Crystal & Space group & Theory & Volume of the unit cell (8 atoms) [Å³] \\
\hline
LuYF6 & P2/m & PBEsol & 112.7 \\